Calculated properties

Q: What does r2SCAN+rVV10 give for Ba2FeUS5 [Cmc21]?
A: The formation energy is -1.86 eV per atom.